Simulation summary

Q: What does PET-OMAD-S (machine-learned potential) give for ZrSbSe in Immm?
A: The lowest optical phonon frequency at Γ (imaginary shown as negative) is 67.64 1/cm.

Task: estimate the PBEsol result for reidite-type hafnium(IV) silicate (-1.2% equibiaxial strain in (110)).
Answer: lowest optical phonon frequency at Γ (imaginary shown as negative) 149.6 1/cm, average electronic part of the relative permittivity 4.366 and mean long-wavelength refractive index 2.090
In experiments on unstrained HfSiO4 (phase not stated), the electronic permittivity is 3.8.

Q: What does PBEsol give for SrCaCu2As2 in P-3m1?
A: The lowest optical phonon frequency at Γ (imaginary shown as negative) is 82.09 1/cm.

Q: What does PBEsol give for Cu5In in C2/m (under biaxial strain of +3% in the (001) plane, other dimensions fixed)?
A: The lowest optical phonon frequency at Γ (imaginary shown as negative) is 69.07 1/cm.

Q: What does PBEsol give for ordered Sn0.5Ge0.5S0.25Se0.75 in R3m (under uniaxial strain of +1.5% in the [11-20] direction) (remark: doubtful: it relaxed to a cell whose proportions differ from the given one's by over 8%)?
A: The lowest optical phonon frequency at Γ (imaginary shown as negative) is -40.81 1/cm.

Task: estimate the r²SCAN result for zinc tungsten oxide (ZnWO4) in P2/c.
Answer: lowest optical phonon frequency at Γ (imaginary shown as negative) 87.19 1/cm, average electronic part of the relative permittivity 4.898 and mean long-wavelength refractive index 2.213
When it is measured, the refractive index is 2.2.

Task: estimate the r²SCAN result for GeTiO3 in R-3.
Answer: lowest optical phonon frequency at Γ (imaginary shown as negative) 107.4 1/cm, mean phonon thermal conductivity κph at a temperature of 300 K 11.00 W/m-K, κL perpendicular to c at 300 K 15.60 W/m-K and average κL at 300 K (isotopically pure) 11.11 W/m-K

Task: estimate the PET-MAD-S 1.6 (machine-learned potential) result for RhCu2Ga in P4/mmm.
Answer: lowest optical phonon frequency at Γ (imaginary shown as negative) 137.3 1/cm

Q: What does r²SCAN give for Au3Cu in P4/mmm?
A: The lowest optical phonon frequency at Γ (imaginary shown as negative) is 52.33 1/cm.

Q: What does MACE-MPA-0 (machine-learned potential) give for LaYCdZn in P4mm?
A: The lowest optical phonon frequency at Γ (imaginary shown as negative) is 70.85 1/cm.

Task: estimate the optB88-vdW result for B2BrI5 in Pm (at 6 GPa).
Answer: lowest optical phonon frequency at Γ (imaginary shown as negative) 53.94 1/cm

Task: estimate the r²SCAN result for LiSb3O4Br2 in Amm2.
Answer: lowest optical phonon frequency at Γ (imaginary shown as negative) 61.35 1/cm, average electronic part of the relative permittivity 5.698 and mean long-wavelength refractive index 2.387

Task: estimate the r²SCAN result for Rb2Sn2PSb in P3m1.
Answer: lowest optical phonon frequency at Γ (imaginary shown as negative) 36.17 1/cm

Q: What does vdW-DF-cx give for TiIrP in F-43m (at 2 GPa)?
A: The lowest optical phonon frequency at Γ (imaginary shown as negative) is 265.5 1/cm.

Q: What does PET-OMat-S (machine-learned potential) give for SnGeSe4 in C2?
A: The lowest optical phonon frequency at Γ (imaginary shown as negative) is 41.99 1/cm.

Task: estimate the PET-OMat-S (machine-learned potential) result for HfAgCu in P4/nmm.
Answer: lowest optical phonon frequency at Γ (imaginary shown as negative) 65.59 1/cm

Q: What does HSE06 give for NbRuRhCu in Pmmm (keeping the NbRuNiCu lattice)?
A: The lowest optical phonon frequency at Γ (imaginary shown as negative) is 152.9 1/cm.

Q: What does r²SCAN give for BaAgSn3 in I4mm?
A: The lowest optical phonon frequency at Γ (imaginary shown as negative) is 53.18 1/cm.

Task: estimate the LDA result for PbGe8Si3 in P3m1.
Answer: lowest optical phonon frequency at Γ (imaginary shown as negative) 34.53 1/cm

Q: What does HSE06 give for ordered Hf0.75Ti0.25RhBi in P-43m?
A: The lowest optical phonon frequency at Γ (imaginary shown as negative) is 73.27 1/cm.

Task: estimate the PET-OMAD-S (machine-learned potential) result for RbNa2Sc3Te6 in Cm.
Answer: lowest optical phonon frequency at Γ (imaginary shown as negative) 60.69 1/cm

Q: What does HSE06+D3(BJ) give for 2H-NbSe2 in P63/mmc?
A: The lowest optical phonon frequency at Γ (imaginary shown as negative) is 23.33 1/cm.

Task: estimate the HSE06 result for SrCu4P2 in R-3m.
Answer: lowest optical phonon frequency at Γ (imaginary shown as negative) 72.14 1/cm

Task: estimate the r²SCAN result for ordered SrSi1.5Ge0.5O5 in P-1 (keeping the Ca2Si3GeO10 lattice).
Answer: lowest optical phonon frequency at Γ (imaginary shown as negative) 67.73 1/cm, average electronic part of the relative permittivity 3.218 and mean long-wavelength refractive index 1.794

Task: estimate the PBEsol result for Sc2RuIn in P4/mmm (6 GPa).
Answer: lowest optical phonon frequency at Γ (imaginary shown as negative) 121.1 1/cm

Task: estimate the r²SCAN result for ZrCu2Ni2Ga in Imm2 (-0.5% equibiaxial strain in (001)).
Answer: lowest optical phonon frequency at Γ (imaginary shown as negative) 74.69 1/cm

Task: estimate the CHGNet 0.3.0 (machine-learned potential) result for TiMoGe2Si2 in Amm2.
Answer: lowest optical phonon frequency at Γ (imaginary shown as negative) -48.85 1/cm

Task: estimate the HSE06 result for Au4AgIn in C2/m (under uniaxial strain of +0.8% in the [001] direction).
Answer: lowest optical phonon frequency at Γ (imaginary shown as negative) 41.05 1/cm

Q: What does SevenNet-0 (machine-learned potential) give for wurtzite indium monoantimonide?
A: The lowest optical phonon frequency at Γ (imaginary shown as negative) is 37.41 1/cm.

Task: estimate the LDA result for NbN in Pm-3m (on the lattice of NbO).
Answer: lowest optical phonon frequency at Γ (imaginary shown as negative) 174.2 1/cm

Q: What does LDA give for Cs2SnCl4Br2 in I4/mmm?
A: The lowest optical phonon frequency at Γ (imaginary shown as negative) is 45.32 1/cm.

Task: estimate the HSE06 result for SnPbGe4S2Te4 in Cm (under biaxial strain of +3% in the (001) plane, other dimensions fixed).
Answer: lowest optical phonon frequency at Γ (imaginary shown as negative) 34.07 1/cm